{"compound": "tetragonal V-Mo-Re compound V5Mo4Re", "space_group": "P4/mmm", "method": "DFT-r2SCAN", "unit cell volume (Z = 1) [Å³]": 141.8, "volume per atom [Å³]": 14.18}
{"compound": "monoclinic manganese osmium oxide MnOsO4", "space_group": "C2/m", "method": "r2SCAN+U", "volume of the conventional unit cell [Å³]": 260.4, "number of formula units Z": 4, "volume per atom [Å³]": 10.85}
{"compound": "Ba2CaCrO6", "space_group": "Fm-3m", "method": "r2SCAN+U", "volume of the unit cell (Z = 4) [Å³]": 552.8, "volume per atom [Å³]": 13.82}
{"compound": "BeHgZnS3", "space_group": "Imm2", "method": "DFT-HSE06", "cell volume (Z = 2) [Å³]": 235.7}
{"compound": "orthorhombic Sr-Fe-Ga compound SrFe2Ga5", "space_group": "Immm", "method": "DFT-PBEsol", "unit-cell volume [Å³]": 276.0, "number of atoms in the cell": 16}
{"compound": "Co3Ir3Cu2Al6", "space_group": "Pm", "method": "DFT-PBEsol", "unit cell volume (14 atoms) [Å³]": 183.4}
{"compound": "tetragonal Al-Pd-Cu compound AlPd2Cu", "space_group": "P4/mmm", "method": "DFT-r2SCAN", "unit cell volume [Å³]": 54.32, "number of formula units Z": 1}
{"compound": "orthorhombic bixbyite manganese sesquioxide", "method": "vdW-DF-cx", "conventional cell volume (Z = 16) [Å³]": 832.0, "volume per atom [Å³]": 10.40}
{"compound": "rhombohedral zinc silicon nitride", "space_group": "R3m", "method": "CAM-B3LYP", "volume of the unit cell (hexagonal axes, 12 atoms) [Å³]": 125.9, "volume per atom [Å³]": 10.50}
{"compound": "CIF3", "space_group": "Cmc21", "method": "rev-vdW-DF2", "unit cell volume (Z = 4) [Å³]": 407.3}
{"compound": "rhombohedral As1 Br6 Li2 Na1", "space_group": "R-3", "method": "DFT-r2SCAN", "unit cell volume (hexagonal axes) [Å³]": 811.2, "number of formula units Z": 3}
{"compound": "orthorhombic lead cadmium tin telluride PbCdSn2Te4", "space_group": "Imma", "method": "PET-OMat-S (machine-learned potential)", "unit-cell volume [Å³]": 1042, "number of atoms in the cell": 32, "volume per atom [Å³]": 32.55}